Calculated properties

formula	symmetry	theory	remark	result
SrCuNiAs2	I-4m2	PBEsol	-	unit cell volume 176.9 Å³; number of atoms in the cell 10
Ba4Ni5P5	Cmcm	PBE	-	cell volume (Z = 4) 1126 Å³
Bi2Mo3Te3	C2/m	r2SCAN+rVV10	-	cell volume (Z = 4) 918.7 Å³
ErAu2	I4/mmm	PBE0	-	volume of the unit cell (6 atoms) 121.9 Å³
Sc3AlN4	R-3m	LDA	-	volume of the conventional unit cell (hexagonal axes) 244.4 Å³; number of atoms in the cell 24
RuCuBi2O6	R3	PET-OMat-S (machine-learned potential)	not the ground state	unit cell volume (hexagonal axes, 30 atoms) 418.8 Å³; volume per atom 13.96 Å³
Sr2RhNbO6	P21/c	PBE	-	unit cell volume (20 atoms) 255.0 Å³
PbGeCSe	P3m1	rev-vdW-DF2	-	unit cell volume 79.91 Å³; number of atoms in the cell 4
MgH2	Pnma	vdW-DF	-	cell volume 102.9 Å³; number of formula units Z 4
Ag2CrF6	P-1	r2SCAN+U	-	unit-cell volume (Z = 1) 121.0 Å³
InAu2Sb	Amm2	BEEF-vdW	-	conventional cell volume (8 atoms) 187.8 Å³; volume per atom 23.47 Å³
Ge4S7Se	P3m1	PBE+D3(BJ)	-	unit cell volume 236.5 Å³; number of formula units Z 1
Sc2Zr3Hg4B8	P-3m1	r²SCAN	-	unit cell volume 234.3 Å³; number of atoms in the cell 17
LiSr3Bi2H	Pnma	r2SCAN+rVV10	-	conventional cell volume 807.2 Å³; number of atoms in the cell 28; volume per atom 28.83 Å³
NbRu	Cmmm	PBE+SOC	-	volume of the unit cell (4 atoms) 64.40 Å³
Sc4Pd3AuAg4	Imm2	r²SCAN	-	cell volume V (24 atoms) 428.2 Å³
CaHfS3	Pnma	MACE-MPA-0 (machine-learned potential)	-	unit cell volume 433.0 Å³; number of formula units Z 4
TlNp2Br8	P-1	r2SCAN+rVV10	-	unit cell volume (Z = 1) 328.4 Å³; volume per atom 29.85 Å³
Ag6InGe	Fmmm	BEEF-vdW	-	cell volume V 620.0 Å³; number of formula units Z 4
BiScIrO6	P321	r2SCAN+rVV10	-	cell volume (27 atoms) 344.0 Å³; volume per atom 12.74 Å³
CsRbIrCl4Br2	I-4m2	r²SCAN	-	cell volume V 543.7 Å³; number of atoms in the cell 18; volume per atom 30.21 Å³
BiSe2	C2/m	rev-vdW-DF2	-	conventional cell volume (Z = 8) 666.5 Å³
Ca6SiGe5	C2	GAM	-	cell volume (Z = 2) 614.2 Å³
K2SiN2	Ibam	r²SCAN	-	volume of the unit cell (20 atoms) 329.4 Å³; volume per atom 16.47 Å³